Calculated properties

Within r²SCAN, Rb2IBrF2 (space group Cmcm) is found to have a cell volume (Z = 4) of 683.4 Å³.
Within r2SCAN+U, CrIrO4 (space group P2/c) is found to have a cell volume of 121.2 Å³ and a number of formula units Z of 2.
K3YSc2Se2S4 (space group C2/m) was studied in HSE, where its cell volume equals 602.2 Å³ and its number of formula units Z equals 2.
CaIn2P2 (space group P63/mmc) was studied in HSEsol, where its cell volume (Z = 2) equals 240.6 Å³.
Hf2TcOs (space group P4/mmm) was studied in r²SCAN, where its cell volume (Z = 1) equals 68.12 Å³.
CrRh2 (space group P63/mmc) was studied in r²SCAN, where its cell volume equals 78.09 Å³ and its number of atoms in the cell equals 6.
Ba4CaMg3 (space group Pmmm) was studied in r²SCAN, where its cell volume (Z = 1) equals 357.6 Å³.
Within GGA-PBEsol, Na2AgCoCl6 (space group P-3m1) is found to have a cell volume (Z = 1) of 246.2 Å³.
Ba2O(N3)F (space group C2/c) was studied in r2SCAN+rVV10, where its cell volume equals 521.6 Å³ and its number of atoms in the cell equals 28.
Within LDA, ordered Hf0.5Ti0.5S2 (space group Pmn21) is found to have a cell volume of 241.8 Å³, a number of atoms in the cell of 12 and a volume per atom of 20.15 Å³.
Within HSE, Ca3SnF2 (space group Cmcm) is found to have a cell volume (24 atoms) of 556.3 Å³.
Within r²SCAN, Hf11Mo (space group Immm) is found to have a cell volume (Z = 2) of 521.2 Å³.
Within r2SCAN+rVV10, RhI2Cl (space group C2/m) is found to have a cell volume of 473.6 Å³, a number of formula units Z of 4 and a volume per atom of 29.60 Å³.
Within r²SCAN, NiW4S8 (space group P-3m1) is found to have a cell volume (Z = 2) of 455.8 Å³.
W2RuCo2Si4 (space group P3m1) was studied in PET-OMat-S (machine-learned potential), where its cell volume equals 132.6 Å³ and its number of atoms in the cell equals 9.
Pd2Pt3 (space group I4/mmm) was studied in GGA-PBE, where its cell volume equals 154.7 Å³ and its number of formula units Z equals 2.
Within r²SCAN, MnAsO4·H2O (space group C2/c) is found to have a cell volume of 383.4 Å³ and a number of atoms in the cell of 36.
Within SevenNet-0 (machine-learned potential), Sr2CdBi2 (space group Cmc21) is found to have a cell volume of 716.0 Å³, a number of formula units Z of 4 and a volume per atom of 35.80 Å³.
Within r²SCAN, Sr2Si3 (space group Cmcm) is found to have a cell volume of 492.2 Å³, a number of atoms in the cell of 20 and a volume per atom of 24.61 Å³.
La4Bi4O3S8F (space group I-42m) was studied in r2SCAN+rVV10, where its cell volume (40 atoms) equals 888.0 Å³ and its volume per atom equals 22.20 Å³.
Sr3BeIn8I32 (space group P1) was studied in optB86b-vdW, where its cell volume equals 1943 Å³, its number of formula units Z equals 1 and its volume per atom equals 44.16 Å³.
Within SevenNet-l3i5 (machine-learned potential), Ca4Se3 (space group R-3m) is found to have a cell volume (hexagonal axes, Z = 3) of 616.8 Å³ and a volume per atom of 29.37 Å³.
Na2Pb2S3 (space group C2/m) was studied in GGA-PBEsol, where its cell volume (Z = 2) equals 395.5 Å³.
Within r2SCAN+rVV10, FeB-type YPt is found to have a cell volume of 174.2 Å³ and a number of formula units Z of 4.